Computed values

- Mo2WS6, 2D slab, biaxially strained in plane by +3%: rev-vdW-DF2 electron affinity 4.8 eV
- BiTi4S8 in C2: r2SCAN density of states effective mass for electrons 3.9 m_e, CB effective density of states at 300 K 1.9e+20 per cm³, CB1–CB2 separation within the CBM spin channel 0.04 eV, hole mass 1.8 m_e, hole density-of-states effective mass 2.0 m_e, effective valence band density of states (300 K) 6.9e+19 per cm³